Simulation summary

1. Ti6C3O2N (C2/m): r²SCAN PDOS(E_F) of titanium 3d orbitals per eV per atom of Ti 0.54, PDOS(E_F) of carbon 2p orbitals per eV per atom of C 0.050, PDOS(E_F) of oxygen 2p orbitals per eV per atom of O 0.082, PDOS(E_F) of nitrogen 2p orbitals per eV per atom of N 0.069
2. TiTa2B6 (P6/mmm): r²SCAN volume 9 A^3/atom
3. PtB2S4O16 (P-1): r²SCAN+rVV10 G 18.4 GPa, tensile modulus 45.4 GPa, Poisson's ratio 0.23, density 3.53 g/cc, bulk modulus B 21.1 GPa, Ranganathan–Ostoja-Starzewski anisotropy index 8.8
4. (100)-oriented MnFe2Pd surface (Immm): r²SCAN surface energy σ 2.0 J/m²
5. Ti2Zr4B3C (C2): r²SCAN E_form -0.5 eV atom⁻¹
6. LaYbSe3 (Cmcm): r²SCAN+rVV10 solar absorptivity of the opaque material 77 %, fraction of daylight transmitted by a 10-nm-thick film 74 %, width of the hyperbolic frequency range 0.00 eV, mean ε2 over 800–2500 nm (interband only, no Drude term) 5.5
7. W4Ru (I4/m): LDA N(E) within ~0.2 eV of E_F 0.863 states/eV per atom
8. W3Cr2 (P4/mmm): PET-OMat-S (machine-learned potential) (remark: without LO-TO splitting) highest phonon wavenumber at q = 0 (without LO–TO splitting) 317 1/cm
9. In2AgSn2 (P3m1): SCAN+rVV10 calculated energy gap 0.0 eV
10. Nb4Ir4Ga2BiSb (I-4): PBEsol calculated min. direct gap 0.348 eV
11. PbBi4Te7 (P-3m1): r²SCAN+rVV10 shifted to the HSE06 gap calculated blueshift of the absorption onset from the bandgap 0.24 eV, lowest photon energy with direct absorption coefficient α_dir ≥ 10 μm⁻¹ 1.47 eV, α_direct at λ = 589 nm 82 per μm, ideal PCE at 0.5 μm absorber thickness (direct transitions only) 24.0 %
12. Rb2PaNpTe4 (P2/m): r²SCAN+rVV10 calculated band gap with SOC 0.00 eV
13. LiRh(SO4)2 (C2/m): r²SCAN band gap E_g neglecting spin-orbit coupling (r2SCAN) 1.78 eV
14. AgAlSiS4 (I-4), evaluated at temperature T = 300 K: r²SCAN heat-carrier mean free path (median) 110 nm, median v_g of heat-carrying phonons 2.3 km s⁻¹, median relaxation time of heat-carrying phonons 41 ps
15. Ba8Au5Ge (I-4): r²SCAN Fermi-level density of states 0.74 per eV per atom
16. interface of GaAs0.4375P0.5625 with Al0.1875Ga0.8125As on GaAs(001): HSE06 + spin-orbit coupling CBO (Al0.1875Ga0.8125As − GaAs0.4375P0.5625) -0.128 eV, VBO (GaAs0.4375P0.5625 − Al0.1875Ga0.8125As) -0.0483 eV, calculated energy gap of GaAs0.4375P0.5625 1.71 eV, calculated energy gap of Al0.1875Ga0.8125As 1.53 eV
17. PtNb8Se20 (C2/m): HSE06 largest absolute integrated magnetization in any Nb atomic sphere 0.41 Bohr magnetons
18. amorphous TiO2, interstitial Cu, mean over sites, Fermi level at the valence band's top, against fcc Cu: r²SCAN (remark: the same calculation in HSE06 failed its lab check; a learned potential made the glass) formation energy of the +3 charge state -3.98 eV, formation energy of the +2 charge state -3.35 eV, formation energy of the +1 charge state -1.67 eV, formation energy of the 0 charge state 1.16 eV, formation energy of the -1 charge state 4.13 eV
19. NaGaS2 (I-42d): HSE06 calculated minimum vertical gap between the valence and conduction bands 3.80 eV, calculated band gap with SOC 3.79 eV
20. Sc2MnSi2 (P4/mbm): r²SCAN E_form -0.7 eV atom⁻¹
21. Ca2MgH6 (P-3m1): r²SCAN formation energy relative to the convex hull 42 meV atom⁻¹, atomisation energy per atom 2.71 eV atom⁻¹, density 1.97 g/cc
22. monoclinic silver antimony sulfide (C2/c), point defect v(Ag), 4e site, x = 0, y = 0.49, z = 0.25, in the growth limit that most favours the defect: r²SCAN with HSE06 band edges defect formation energy at mid-gap 0.16 eV
23. KPb2NpBr8 (P2/m): r²SCAN+U absolute local spin moment on Np including SOC 3.65 Bohr magnetons, total spin magnetization with SOC 3.88 μB per formula unit
24. Mg6PtCu5 (Cmmm): r²SCAN PDOS(E_F) of platinum 5d orbitals per eV per atom of Pt 0.17, PDOS(E_F) of copper 3d orbitals per eV per atom of Cu 0.060
25. Y2PdGe2 (C2/m): HSE06 largest absolute integrated magnetization in any Y atomic sphere 0.15 Bohr magnetons
26. TiV2O7 (Pa-3), point defect Co(Ti): the study of a defect (r²SCAN, against HSE06's band edges) E_form (mid-gap Fermi level, growth conditions favoring the defect) 1.49 eV
27. Au2SeS (Cm), electrons: HSE06 + spin-orbit coupling Seebeck coefficient at 900 K and a carrier concentration of 1e+18 cm⁻³ -205 uV/K, Seebeck coefficient at 900 K and a carrier concentration of 1e+19 cm⁻³ -347 uV/K, Seebeck coefficient at 900 K and a carrier concentration of 1e+20 cm⁻³ -202 uV/K, Seebeck coefficient at 900 K and a carrier concentration of 1e+21 cm⁻³ -65 uV/K
28. Rb2MgThSe4 (P2/m): PBEsol lowest ω_opt(Γ) (< 0 if imaginary) 51.81 1/cm, average ε_∞ 5.452, static refractive index n(0) averaged over directions 2.335
29. Be4Se3O (P-43m), -2% strain applied along the [110] axis: N12 (remark: without LO-TO splitting) highest phonon wavenumber at q = 0 (without LO–TO splitting) 681 1/cm
30. Sn4SiS4Se6 (P3m1): r²SCAN m_e* 0.55 m_0
31. ScBi2Se3SCl (Cm): PBEsol harmonic average of the effective mass of holes over crystal directions 0.543 m_0, mixing enthalpy with respect to C2/m ScBi2S4Cl and C2/m ScBi2Se4Cl -0.874 meV atom⁻¹
32. Ti2Co3CuIn2 (Pn-3m): r²SCAN net magnetic moment μ 0.0 μB/atom